First-principles data

* BaNdFe₂O₅ (space group Pmma): r2SCAN Neel temperature without 4f moments 314 K, mean field temperature without 4f moments 545 K, Curie Weiss temperature without 4f moments -448 K, magnon bandwidth 76 meV, fastest magnon speed 29 km/s